Crystal	Symmetry	Method	O K-edge linear dichroism [Mb]	Energy of the first O K-edge peak below the conduction band minimum (BSE) [eV]
ZrOTe	P4/nmm	BSE on r²SCAN	1.39	-0.1